Computed values

Ru₅Sc₂B₂Sb (space group P4/mbm) was studied in r²SCAN, where its unscreened intraband plasma energy equals 3.60 eV, its smallest principal Drude plasma energy ħω_p equals 2.45 eV, its energy of the lowest-lying plasmon equals 21.82 eV, its solar absorptivity of the opaque material equals 49 %, its visible light transmittance of a 10 nm film equals 29 % and its spectral extent of optical hyperbolicity equals 0.00 eV.

GaIrLaCa (space group Amm2) was studied in r²SCAN, where its unscreened intraband plasma energy equals 3.17 eV, its smallest principal Drude plasma energy ħω_p equals 2.98 eV, its energy of the lowest-lying plasmon equals 12.81 eV, its Q_LSP (−ε′/ε″) at 633 nm equals 0.05, its solar absorptivity of the opaque material equals 43 % and its visible light transmittance of a 10 nm film equals 26 %.

Within r2SCAN+rVV10, AgSb₃ (space group R3̄m) is found to have an unscreened intraband plasma energy of 7.86 eV, a smallest principal Drude plasma energy ħω_p of 7.57 eV, a Q_LSP (−ε′/ε″) at 633 nm of 1.1, a solar absorptivity of the opaque material of 18 %, a visible light transmittance of a 10 nm film of 13 % and an average imaginary part of the interband relative permittivity (800–2500 nm) of 57.

Within r²SCAN, Al₂Zn₃ (space group R3̄m) is found to have an unscreened intraband plasma energy of 9.99 eV, a smallest principal Drude plasma energy ħω_p of 9.72 eV, an energy of the lowest-lying plasmon of 13.84 eV, a Q_LSP (−ε′/ε″) at 633 nm of 1.2, a solar absorptivity of the opaque material of 12 % and a visible light transmittance of a 10 nm film of 8 %.